Simulation summary

Compound  Space group  Functional  Density [g/cm³]  Energy above competing phases [meV/atom]  Cohesive energy [eV/atom]
NbAl₃O₆  P1  r²SCAN  4.49  51  6.50